According to r2SCAN, Na2PtS3 [C2/m] has an atomization energy per atom with SOC of 3.57 eV atom⁻¹.

According to r2SCAN, TaLi8O6 [P-1] has an atomization energy per atom with SOC of 4.66 eV atom⁻¹.

According to r2SCAN, KPt2S3 [R-3m] has an atomization energy per atom with SOC of 4.12 eV atom⁻¹.